DFT results

| compound | space group | functional | result |
|---|---|---|---|
| orthorhombic B2AsP | No. 33 | Boltzmann equation in r2SCAN | share of the lattice thermal conductivity that is tunnelling between modes at 300 K by the Boltzmann equation in r2SCAN 0.05 %; ratio of the best direction's lattice thermal conductivity to the worst's at 300 K by the Boltzmann equation in r2SCAN 1.10; lattice thermal conductivity in its worst direction at 300 K by the Boltzmann equation in r2SCAN 202.94 W/(m K); mean width of the phonons, as a share of their frequency, at 300 K by the Boltzmann equation in r2SCAN 0.12 %; mean lattice thermal conductivity in r2SCAN at 300 K 214.0 W/(m K) |
| orthorhombic Sc2SiS | No. 63 | Boltzmann equation in r2SCAN | share of the lattice thermal conductivity that is tunnelling between modes at 300 K by the Boltzmann equation in r2SCAN 1.39 %; mean width of the phonons, as a share of their frequency, at 300 K by the Boltzmann equation in r2SCAN 0.61 % |
| orthorhombic TiGeO4 | No. 65 | Boltzmann equation in r2SCAN | share of the lattice thermal conductivity that is tunnelling between modes at 300 K by the Boltzmann equation in r2SCAN 2.54 %; ratio of the lattice thermal conductivity in r2SCAN at 300 K in the best direction to that in the worst 2.14; lattice thermal conductivity in r2SCAN at 300 K in the worst direction 12.87 W/(m K); mean width of the phonons, as a share of their frequency, in r2SCAN at 300 K 2.3 %; mean lattice thermal conductivity at 300 K by the Boltzmann equation in r2SCAN 19.00 W/(m K) |
| Zn2GeTe4 | I-42m | Boltzmann equation in r2SCAN | share of the lattice thermal conductivity that is tunnelling between modes at 300 K by the Boltzmann equation in r2SCAN 1.27 %; ratio of the best direction's lattice thermal conductivity to the worst's at 300 K by the Boltzmann equation in r2SCAN 1.43; lattice thermal conductivity in its worst direction at 300 K by the Boltzmann equation in r2SCAN 3.92 W/(m K); mean width of the phonons, as a share of their frequency, at 300 K by the Boltzmann equation in r2SCAN 1.14 %; mean lattice thermal conductivity in r2SCAN at 300 K 4.49 W/(m K) |